First-principles data

formula & symmetry & method & unit cell volume [Å³] & number of formula units Z \\
\hline
In$_4$PAs$_3$ & Amm2, orthorhombic & GGA-PBEsol & 439.7 & 2 \\